First-principles data

ThFe4P12 in Im-3 by DFT-r2SCAN → convex hull distance ΔE_hull 0.0 meV/atom, atomization energy per atom 4.44 eV/atom, crystallographic density D_x 5.83 g/cm^3, energy of formation including the spin-orbit interaction -0.603 eV/atom
rutile-type CaBr2 in P42/mnm by r2SCAN+rVV10 → convex hull distance ΔE_hull 12 meV/atom, atomization energy per atom 4.01 eV/atom, crystallographic density D_x 3.35 g/cm^3 [observed: CaBr2 (Pnnm): cohesive energy = 263.8 kcal/mol (298 K); CaBr2 (orthorhombic, Pnnm): density = 3.353 g/cm³ (298 K)]
K6Na14MgTl18 in Pm-3 by DFT-r2SCAN → convex hull distance ΔE_hull 0.0 meV/atom, atomization energy per atom 1.73 eV/atom, crystallographic density D_x 5.93 g/cm^3, energy of formation including the spin-orbit interaction -0.245 eV/atom
C10H6Cl2N2O2 in P21/c by r2SCAN+rVV10 → convex hull distance ΔE_hull 312 meV/atom, atomization energy per atom 5.13 eV/atom, crystallographic density D_x 1.72 g/cm^3